Computed values

r²SCAN with HSE06's shift predicts that Se0.46Ge0.4In0.14 glass (remark: a learned potential made the glass; this method failed a lab check: Tauc gap, between like materials) has a calculated optical band gap (Tauc) of 0.506 eV. r²SCAN with HSE06 band edges gives O_P in monoclinic Sn2Be2As3P (C2) (in the growth that favours it most) (remark: further charges may be stable) a formation energy at the VBM for charge state +1 of 3.35 eV, a formation energy at the VBM for charge state 0 of 3.56 eV, a formation energy at the VBM for charge state -1 of 3.76 eV, a formation energy at the VBM for charge state -2 of 4.94 eV and a formation energy at the VBM for charge state -3 of 6.39 eV. r²SCAN+rVV10 predicts that Co3RuNi4Si4 (Cm) has a spin polarisation near the Fermi level of -32.53 % and a highest spin moment of any atom of 1.281 μ_B. r2SCAN meta-GGA predicts that triclinic Cu2BaSiSeS3 (P1) (remark: signs depend on the cell's orientation) has a Pockels coefficient r33 of 0.37 pm/V, a Pockels coefficient r51 of 0.23 pm/V, a Pockels coefficient r42 of 0.14 pm/V, a Pockels coefficient r52 of -0.11 pm/V, a Pockels coefficient r21 of 0.10 pm/V and a Pockels coefficient r62 of 0.03 pm/V. r²SCAN+rVV10 gives CdZnTe2(001) (P-4m2) [zincblende (100)] with a CuTe(001) (Pmmn) overlayer (remark: this method failed a lab check: work of separation) an interface separation energy of 0.25 J/m². r2SCAN meta-GGA gives orthorhombic AlY (Pbcm) a DOS at the Fermi level of 0.58 per eV per atom. r2SCAN meta-GGA gives orthorhombic Co2YSiC (Cmcm) a reflectivity (450 nm) of 48 %, a reflectivity (550 nm) of 50 %, a reflectivity (633 nm) of 54 % and a reflectivity (650 nm) of 54 %. r2SCAN meta-GGA gives cubic PbNi6Y12(110) (Im-3) (terminated by Pb over YNi) a WF of 3.80 eV. r2SCAN meta-GGA gives monoclinic Al2Mn (C2/c) an elastic stiffness constant C46 of -12.2 GPa. r²SCAN with HSE06 band edges predicts that As_Sn in tetragonal Sn2Ba3 (P43212) (in the growth that favours it most) (remark: further charges may be stable) has a formation energy with the Fermi level at midgap of 0.82 eV. r²SCAN+rVV10 gives tetragonal Au2BaSb2 (P4/nmm) a ħω_p (intraband, unscreened) of 4.37 eV, a smallest eigenvalue of the unscreened plasma frequency tensor of 2.71 eV, a lowest-energy plasmon of 11.34 eV, an absorptance averaged over the solar spectrum in the opaque limit of 46 %, a daylight transmission at 10 nm thickness of 29 % and a width of the energy range where the principal components of Re ε differ in sign of 0.00 eV. r²SCAN with HSE06 band edges gives Ti vacancy in TiSi2O6 (C2/c) (remark: further charges may be stable) a trap level Et − Ev (2-/4-) of 3.72 eV and a trap depth Ec − Et (2-/4-) of 1.49 eV. r2SCAN meta-GGA gives tetragonal In5YSr4 (P4/mmm) an ωp of 4.49 eV, an rms electron group velocity at EF of 7.12 ×10⁵ m/s, a resistivity–mean free path product (ρλ) of 18.4 ×10⁻¹⁶ Ω m², a smallest principal plasma frequency of 3.55 eV, a largest intraband plasma frequency of 4.90 eV and a product of resistivity and electron mean free path along the most favourable axis of 15.9 ×10⁻¹⁶ Ω m². r2SCAN meta-GGA predicts that rhombohedral Au4Ca3 (R-3) has a reflectivity (450 nm) of 57 %, a reflectivity (550 nm) of 57 %, a reflectivity (633 nm) of 58 % and a reflectivity (650 nm) of 57 %. r2SCAN meta-GGA predicts that orthorhombic VCa2O4 (Pbam) has a formation energy from the elements of -3.04 eV atom⁻¹. r2SCAN meta-GGA gives tetragonal Sn2PtFeNb2 (I-42d) (at 600 K) a lattice component of thermal conductivity (κl) of 4.8 W m-1 K-1, an isotopically pure lattice thermal conductivity of 4.8 W m-1 K-1, a lattice thermal conductivity including grain-boundary scattering (100 nm grains) of 3.3 W m-1 K-1, a thermal diffusivity of the lattice of 2.2 mm²/s, a heat capacity at constant volume (Cv) of 2.15 MJ/(m³ K) and a mode-heat-capacity-weighted average anharmonic linewidth as a percentage of frequency of 1.3.